Crystal, Symmetry, System, Method, Result, experimental value
2-MnP4, -, -, DFT (LDA), calculated band gap 0.44 eV, "MnP4 (monoclinic 8-layer (8L), C2/c): band gap 0.28 eV (single crystal, thermal gap, twice the resistivity activation energy, resistivity vs temperature)"
Na3LuBi2Te6, C2/m, -, r²SCAN+rVV10, net magnetic moment 0.00 μB per atom, -
LiScP2O7, P21, at 600 K, DFT-r2SCAN, lattice thermal conductivity within one 100 nm grain (a) 1.7 W/(m K); lattice thermal conductivity within one 100 nm grain (b) 1.7 W/(m K); lattice thermal conductivity within one 100 nm grain (c) 1.7 W/(m K), -
Sc2SbBi, Pbcm, "Se incorporated on the Bi sublattice, substitution level 1/8", optPBE-vdW, density of states within about 0.4 eV of the Fermi level 0.340 states/eV per atom, -
Zn2Ga2O5, R3m, -, DFT-r2SCAN, refractive indices for light polarised (across c) 2.016; refractive indices for light polarised (along c) 2.008, -
monoclinic Cu2SiSe3(010)/rhombohedral NaInSe2(10-14) junction, -, -, r²SCAN+rVV10, work of separation 0.54 J/m²; shortest distance across 2.35 Å; interface dipole 1.16 eV, -
KHg2AlS4(010), I222, 11.2 Å thick film, DFT-HSE06, surface ionization energy 6.87 eV, -
orthorhombic TlF3(010)/cubic BaSe(100) junction, -, -, r²SCAN+rVV10, work of separation 1.30 J/m²; shortest distance across 2.59 Å, -
Cu2GeTeS2, Imm2, -, DFT-r2SCAN, electron mass (along a) 0.18 m_e; electron mass (along c) 0.38 m_e; electron mass (along b) 0.46 m_e, -
Ag6SiO4(SO4), I41/amd, "neutral Si monovacancy, Si-rich growth conditions", DFT-r2SCAN, unrelaxed formation energy 13.52 eV, -
SrCuSb, P63/mmc, -, r²SCAN+rVV10 shifted to the HSE06 gap, refractive index at long wavelengths 3.48; electronic permittivity 12.1; refractive index at 589 nm 5.77; birefringence at long wavelengths 0.479; birefringence at 589 nm 0.634; onset of direct absorption at 1 per μm 1.56 eV, -
La3FeTl, P63/mmc, -, DFT-r2SCAN, density 7.73 g/cm³; energy above competing phases 113 meV/atom; cohesive energy 3.85 eV/atom; states at Fermi level 0.58 per eV per atom, -